Calculated properties

Within DFT (PBEsol), tetragonal UCo₂Ge₂ (space group I4/mmm, No. 139) (biaxially strained by +1.6% in the (001) plane) is found to have a density of states within about 0.2 eV of the Fermi level of 1.687 states/eV per atom, a spin polarisation near the Fermi level of 66.67 %, a largest spin moment on one atom of 1.520 μB, an energy relative to the unstrained cell of 3.494 meV/atom and a mean in-plane stress, positive in tension of 2.726 GPa. Within r2SCAN meta-GGA, rhombohedral Ca₄PtAgAu₂ (space group R-3m, No. 166) is found to have a shear modulus of 22.1 GPa, a Young's modulus of 58.5 GPa, a Poisson ratio of 0.32, a density of 7.71 g/cm³, a hydrostatic bulk modulus of 54.7 GPa and a universal anisotropy index of 0.12. a monoclinic HfO₂(100) slab (film 5.0 angstroms in thickness) was studied in DFT (PBEsol), where its surface electron affinity equals 3.77 eV. As measured, HfO2 (phase not stated) has a surface electron affinity of 2.7 eV. Within r2SCAN meta-GGA, layered antiperovskite Na₄OI₂ is found to have a formation energy of -1.47 eV per atom. Within r2SCAN with HSE06 band edges, a Mg-on-Al substitution (Mg_Al) in monoclinic AlNbO₄ (space group C2/m, No. 12) is found to have a transition level above valence band (0/-1) of 1.03 eV and a transition level below conduction band (0/-1) of 4.09 eV. Within HSE06 + SOC, free holes in monoclinic SrZrV₂O₈ (space group C2/m, No. 12) is found to have a highest power factor over relaxation time (300 K) of 8.9 ×10¹⁰ W/(m K² s), a highest power factor over relaxation time (600 K) of 24 ×10¹⁰ W/(m K² s) and a highest power factor over relaxation time (900 K) of 31 ×10¹⁰ W/(m K² s). Within optB88-vdW, orthorhombic HfTi₅In₆ (space group Immm, No. 71) (remark: doubtful: it includes the strain energy of another functional's geometry) is found to have a formation energy of -0.14 eV per atom. Within r2SCAN+SOC, tetragonal Sc₅PdIn₄ (space group P4/mmm, No. 123) (using the Sc₅PdGe₄ cell parameters) is found to have a computed band gap of 0.00 eV.